{"compound": "Cl4SrZn", "space_group": "#88", "system": "holes in the valence band", "method": "r2SCAN + SOC", "Seebeck coefficient at 900 K and a carrier concentration of 1e+18 cm⁻³ [μV K⁻¹]": 816, "Seebeck coefficient at 900 K and a carrier concentration of 1e+19 cm⁻³ [μV K⁻¹]": 618, "Seebeck coefficient at 900 K and a carrier concentration of 1e+20 cm⁻³ [μV K⁻¹]": 419, "Seebeck coefficient at 900 K and a carrier concentration of 1e+21 cm⁻³ [μV K⁻¹]": 222}
{"compound": "Al2As4Ca3", "space_group": "#15", "system": "conduction electrons", "method": "HSE06 + SOC", "Seebeck coefficient at 900 K and a carrier concentration of 1e+18 cm⁻³ [μV K⁻¹]": -694, "Seebeck coefficient at 900 K and a carrier concentration of 1e+19 cm⁻³ [μV K⁻¹]": -497, "Seebeck coefficient at 900 K and a carrier concentration of 1e+20 cm⁻³ [μV K⁻¹]": -304, "Seebeck coefficient at 900 K and a carrier concentration of 1e+21 cm⁻³ [μV K⁻¹]": -138}
{"compound": "Ba2O10P2U", "space_group": "#2", "system": "conduction electrons", "method": "HSE06 + SOC", "remark": "The electrons are so heavy that they may hop rather than move in bands, which the calculation assumes", "Seebeck coefficient at 900 K and a carrier concentration of 1e+18 cm⁻³ [μV K⁻¹]": -799, "Seebeck coefficient at 900 K and a carrier concentration of 1e+19 cm⁻³ [μV K⁻¹]": -601, "Seebeck coefficient at 900 K and a carrier concentration of 1e+20 cm⁻³ [μV K⁻¹]": -402, "Seebeck coefficient at 900 K and a carrier concentration of 1e+21 cm⁻³ [μV K⁻¹]": -198}
{"compound": "As2CuYZn", "space_group": "#156", "system": "conduction electrons", "method": "HSE06 + SOC", "Seebeck coefficient at 900 K and a carrier concentration of 1e+18 cm⁻³ [μV K⁻¹]": 2, "Seebeck coefficient at 900 K and a carrier concentration of 1e+19 cm⁻³ [μV K⁻¹]": -222, "Seebeck coefficient at 900 K and a carrier concentration of 1e+20 cm⁻³ [μV K⁻¹]": -294, "Seebeck coefficient at 900 K and a carrier concentration of 1e+21 cm⁻³ [μV K⁻¹]": -137}
{"compound": "F8In2Zn3", "space_group": "#12", "system": "holes in the valence band", "method": "r2SCAN + SOC", "Seebeck coefficient at 900 K and a carrier concentration of 1e+18 cm⁻³ [μV K⁻¹]": 724, "Seebeck coefficient at 900 K and a carrier concentration of 1e+19 cm⁻³ [μV K⁻¹]": 525, "Seebeck coefficient at 900 K and a carrier concentration of 1e+20 cm⁻³ [μV K⁻¹]": 328, "Seebeck coefficient at 900 K and a carrier concentration of 1e+21 cm⁻³ [μV K⁻¹]": 137}
{"compound": "Ga2In6O8Pd", "space_group": "#225", "system": "conduction electrons", "method": "r2SCAN + SOC", "Seebeck coefficient at 900 K and a carrier concentration of 1e+18 cm⁻³ [μV K⁻¹]": -426, "Seebeck coefficient at 900 K and a carrier concentration of 1e+19 cm⁻³ [μV K⁻¹]": -236, "Seebeck coefficient at 900 K and a carrier concentration of 1e+20 cm⁻³ [μV K⁻¹]": -96}
{"compound": "O8PdS2", "space_group": "#12", "system": "conduction electrons", "method": "HSE06 + SOC", "Seebeck coefficient at 900 K and a carrier concentration of 1e+18 cm⁻³ [μV K⁻¹]": -784, "Seebeck coefficient at 900 K and a carrier concentration of 1e+19 cm⁻³ [μV K⁻¹]": -585, "Seebeck coefficient at 900 K and a carrier concentration of 1e+20 cm⁻³ [μV K⁻¹]": -388, "Seebeck coefficient at 900 K and a carrier concentration of 1e+21 cm⁻³ [μV K⁻¹]": -194}
{"compound": "BaF8In2", "space_group": "#12", "system": "holes in the valence band", "method": "HSE06 + SOC", "remark": "The holes are so heavy that they may hop rather than move in bands, which the calculation assumes", "Seebeck coefficient at 900 K and a carrier concentration of 1e+18 cm⁻³ [μV K⁻¹]": 819, "Seebeck coefficient at 900 K and a carrier concentration of 1e+19 cm⁻³ [μV K⁻¹]": 621, "Seebeck coefficient at 900 K and a carrier concentration of 1e+20 cm⁻³ [μV K⁻¹]": 423, "Seebeck coefficient at 900 K and a carrier concentration of 1e+21 cm⁻³ [μV K⁻¹]": 222}
{"compound": "AgCd2InSe4", "space_group": "#121", "system": "holes in the valence band", "method": "r2SCAN + SOC", "remark": "The undoped crystal's own electrons and holes change the coefficient by 10 μV/K or more up to 10¹⁹ per cm³ at 900 K, and the second set's often at heavier doping and lower temperature too. Those values hang on the gap, and on giving electrons and holes the same relaxation time. r2SCAN usually makes a gap too narrow. HSE06 gives these bands a gap of 1.13 eV", "Seebeck coefficient at 900 K and a carrier concentration of 1e+18 cm⁻³ [μV K⁻¹]": 22, "Seebeck coefficient at 900 K and a carrier concentration of 1e+19 cm⁻³ [μV K⁻¹]": 477, "Seebeck coefficient at 900 K and a carrier concentration of 1e+20 cm⁻³ [μV K⁻¹]": 306, "Seebeck coefficient at 900 K and a carrier concentration of 1e+21 cm⁻³ [μV K⁻¹]": 145}
{"compound": "F2O3Sr2Ti", "space_group": "#129", "system": "holes in the valence band", "method": "HSE06 + SOC", "Seebeck coefficient at 900 K and a carrier concentration of 1e+18 cm⁻³ [μV K⁻¹]": 685, "Seebeck coefficient at 900 K and a carrier concentration of 1e+19 cm⁻³ [μV K⁻¹]": 487, "Seebeck coefficient at 900 K and a carrier concentration of 1e+20 cm⁻³ [μV K⁻¹]": 288, "Seebeck coefficient at 900 K and a carrier concentration of 1e+21 cm⁻³ [μV K⁻¹]": 98}
{"compound": "MoO6Sr2Zn", "space_group": "#225", "system": "conduction electrons", "method": "r2SCAN + SOC", "Seebeck coefficient at 900 K and a carrier concentration of 1e+18 cm⁻³ [μV K⁻¹]": -816, "Seebeck coefficient at 900 K and a carrier concentration of 1e+19 cm⁻³ [μV K⁻¹]": -618, "Seebeck coefficient at 900 K and a carrier concentration of 1e+20 cm⁻³ [μV K⁻¹]": -420, "Seebeck coefficient at 900 K and a carrier concentration of 1e+21 cm⁻³ [μV K⁻¹]": -224}
{"compound": "NdCuOTe", "space_group": "P4/nmm", "system": "electrons", "method": "HSE06", "Seebeck coefficient at 900 K and a carrier concentration of 1e+18 cm⁻³ [μV K⁻¹]": -746, "Seebeck coefficient at 900 K and a carrier concentration of 1e+19 cm⁻³ [μV K⁻¹]": -548, "Seebeck coefficient at 900 K and a carrier concentration of 1e+20 cm⁻³ [μV K⁻¹]": -350, "Seebeck coefficient at 900 K and a carrier concentration of 1e+21 cm⁻³ [μV K⁻¹]": -159}
{"compound": "RuSiTi", "space_group": "#62", "system": "holes in the valence band", "method": "r2SCAN + SOC", "remark": "The undoped crystal's own electrons and holes change the coefficient by 10 μV/K or more up to 10²¹ per cm³ at 300 K, up to 10²¹ at 600 K and up to 10²¹ at 900 K, and the second set's often at heavier doping and lower temperature too. Those values, of which some even have their sign reversed, hang on the overlap, and on giving electrons and holes the same relaxation time. HSE06 gives these bands no gap", "Seebeck coefficient at 900 K and a carrier concentration of 1e+18 cm⁻³ [μV K⁻¹]": -22, "Seebeck coefficient at 900 K and a carrier concentration of 1e+19 cm⁻³ [μV K⁻¹]": -22, "Seebeck coefficient at 900 K and a carrier concentration of 1e+20 cm⁻³ [μV K⁻¹]": -19, "Seebeck coefficient at 900 K and a carrier concentration of 1e+21 cm⁻³ [μV K⁻¹]": 12}
{"compound": "CsCl-type IrSc", "system": "conduction electrons", "method": "HSE06 + SOC", "Seebeck coefficient at 900 K and a carrier concentration of 1e+18 cm⁻³ [μV K⁻¹]": 24, "Seebeck coefficient at 900 K and a carrier concentration of 1e+19 cm⁻³ [μV K⁻¹]": 23, "Seebeck coefficient at 900 K and a carrier concentration of 1e+20 cm⁻³ [μV K⁻¹]": 16, "Seebeck coefficient at 900 K and a carrier concentration of 1e+21 cm⁻³ [μV K⁻¹]": -67}
{"compound": "Al3B4LaO12", "space_group": "#155", "system": "conduction electrons", "method": "HSE06 + SOC", "Seebeck coefficient at 900 K and a carrier concentration of 1e+18 cm⁻³ [μV K⁻¹]": -747, "Seebeck coefficient at 900 K and a carrier concentration of 1e+19 cm⁻³ [μV K⁻¹]": -549, "Seebeck coefficient at 900 K and a carrier concentration of 1e+20 cm⁻³ [μV K⁻¹]": -351, "Seebeck coefficient at 900 K and a carrier concentration of 1e+21 cm⁻³ [μV K⁻¹]": -155}
{"compound": "tetragonal FOY", "system": "holes in the valence band", "method": "r2SCAN + SOC", "Seebeck coefficient at 900 K and a carrier concentration of 1e+18 cm⁻³ [μV K⁻¹]": 871, "Seebeck coefficient at 900 K and a carrier concentration of 1e+19 cm⁻³ [μV K⁻¹]": 672, "Seebeck coefficient at 900 K and a carrier concentration of 1e+20 cm⁻³ [μV K⁻¹]": 474, "Seebeck coefficient at 900 K and a carrier concentration of 1e+21 cm⁻³ [μV K⁻¹]": 275}